Computed values

[r2SCAN+rVV10] melt-quenched amorphous Ge₄₈Te₂₉Se₂₃ (at.%) (remark: a learned potential made the glass; this method failed its lab check; its conductivities tend to be low): Allen-Feldman thermal conductivity at 300 K = 0.183 W/m-K, thermal diffusivity α at 300 K = 0.131 mm²/s
[r2SCAN+rVV10] MgCu₂I₄ in P4̄2m, #111: in-plane (ab) electron effective mass = 0.25 m_0, me*[001] = 0.26 m_0
[r²SCAN] In₃Rh₂RuMg₃ in P6̄2m, #189: spectral extent of optical hyperbolicity = 0.00 eV, average interband contribution to Im(ε) in the 800–2500 nm range = 40
[r²SCAN] Ru2RhPt in Pmma: ε2^inter(0.5 eV) = 173, ε2^inter(0.75 eV) = 108, ε2^inter(1 eV) = 93, ε2^inter(1.25 eV) = 70, ε2^inter(1.5 eV) = 52, ε2^inter(2 eV) = 34
[r²SCAN] ordered CoGe₀.₅Si₀.₅ in P2₁, #4: shear modulus μ = 106 GPa, Young's modulus (Y) = 273 GPa
[r²SCAN] Er₄Na₅Si₄O₁₆F in I4̄, #82: highest infrared-active longitudinal optical mode frequency = 1041 cm^-1
[r2SCAN+rVV10] Co(0001)/V-terminated cubic perovskite-type SrVO₃(001) interface: metal–substrate distance = 1.93 Å
[HSE06 + SOC] Ba2ZrTiS6 in R-3m: undoped conductivity σ divided by scattering time τ at 600 K = 0.0061 ×10¹⁸ per Ω m s, undoped conductivity σ divided by scattering time τ at 900 K = 0.097 ×10¹⁸ per Ω m s
[r²SCAN] Sn₂Cd₄S₃Se₃ in Cm, #8: lowest zone-centre optic mode frequency (negative when imaginary) = 33.67 cm^-1
[r²SCAN] CrCoIr6 in P4/mmm: main component Vzz of the EFG tensor at Cr = -0.18 ×10²¹ V/m², asymmetry parameter η of the Cr EFG tensor = 0.00, size of the Cr NMR quadrupolar coupling CQ = 0.666 MHz, highest zero-field quadrupole resonance frequency of the Cr nuclei = 0.333 MHz
[r²SCAN] Zn2MnN3 in Cmc21: largest sphere-integrated spin magnetisation = 1.62 Bohr magnetons, energy by which the best altermagnetic configuration is favored over the best non-altermagnetic one = -55 meV per magnetic atom
[r2SCAN+rVV10 with HSE06 band edges] F-43m TiPtGe(110) on P-43m Cu3VS4(110): valence band offset ΔEv (positive if lower in Cu₃VS₄) = 0.560 eV, conduction band offset ΔEc (positive if lower in Cu₃VS₄) = 0.0628 eV
[r²SCAN] GaInSr₃Si₂ in Imm2, #44: theoretical energy band gap = 0.0 eV
[r²SCAN] Ru₇Sc₄Si₆ in Im3̄m, #229: CIELAB lightness = 77, CIELAB a* = 0.00, CIELAB b* (+ yellow, − blue) = -2, C* (CIELAB color) = 2
[r²SCAN] AlCu₂NiSc₄ in R3̄m, #166: bulk modulus B = 96 GPa
[r2SCAN+rVV10 with HSE06 band edges] P-4m2 Si3Ge(112) [diamond structure (110)] on F-43m LiZnP(110): valence band offset ΔEv (positive if lower in LiZnP) = 0.27 eV, conduction band offset ΔEc (positive if lower in LiZnP) = -0.76 eV
[r2SCAN + SOC] Ni₅Co₄ in I4/mmm, #139: spin magnetisation = 1.33 T
[HSEsol] In₂₆CuAs₂₆I in R3m, #160: ρ = 5.70 g/cc, signed distance to the hull of all other phases (positive above) = 20 meV per atom
[r2SCAN+D3(BJ)] HfTiVTe6 in P3m1: ρ = 6.960 g/cc, average distance from each atom to its closest neighbor = 2.785 Å, length of lattice vector a = 3.828 Å, lattice parameter c = 19.61 Å, mean distance d_avg of the 3 nearest atoms from the Te site = 2.786 Å
[HSE06] TiVO4 in I41md, -1% uniaxial strain along [100]: theoretical energy band gap = 2.1 eV
[r²SCAN] GaInTe in P3m1, #156, ε_[0001] = +1%, uniaxial: lowest zone-centre optic mode frequency (negative when imaginary) = 65.28 cm^-1
[r2SCAN+rVV10] ordered Hf₀.₅Zr₀.₅Se₃ in Pm, #6: vertical distance between the top and bottom atoms of a layer = 6.18 Å, layer-to-layer distance in the crystal = 9.40 Å, shortest interlayer contact = 3.88 Å
[PBEsol+DMFT] VMo₂S₆ in C2/m, #12: highest long-lived on-site d-electron moment in the paramagnetic (PM) phase = 0.417 Bohr magnetons, max. d-shell μ_inst = 1.783 Bohr magnetons, mass enhancement factor = 1.336
[r2SCAN+rVV10] YPt₂(100)/BaO₂(001) stack (remark: this method failed a lab check: work of separation): ideal work of separation (W_sep) = 3.25 J m-2
[r²SCAN] Sn₆Tl₆CdCs₆ in R3̄, #148: heat of formation = -0.2 eV per atom
[r2SCAN+rVV10] SnRb₂Br₂Cl₂ in I4/mmm, #139: heat of formation = -1.7 eV per atom
[r²SCAN] 3R-GaCuO₂, Ga 2p level, reference: gallium, in space group 64: EB referred to the valence-band maximum (VBM) = 1117.07 eV, shift in binding energy = 0.67 eV, core-level shift in the initial-state approximation = -1.25 eV, BE shift due to core-hole screening = 1.92 eV
[r²SCAN] IrTi₆N₄ in Cmcm, #63: real permittivity ε′ at 633 nm = -0.96, imaginary part of the dielectric constant at a wavelength of 633 nm = 19
[r2SCAN+rVV10] MgAgCl₄ in P2₁/c, #14: heat of formation = -1.4 eV per atom
[r²SCAN] MnLa₂Ge₃ in Pmm2, #25: intraband plasma frequency = 2.80 eV, root mean square (RMS) electron velocity on the Fermi surface = 3.88 ×10⁵ m/s, ρ0 × λ = 27.1 ×10⁻¹⁶ Ω m², ωp,min = 2.47 eV, maximum plasma frequency = 3.13 eV, ρλ product along the best axis = 23.8 ×10⁻¹⁶ Ω m²
[r2SCAN + SOC] Cr4InAlC2 in P-6m2: spin magnetisation = 0.06 T
[HSE06] CuAsS₂ in R3̄, #148: theoretical energy band gap = 1.6 eV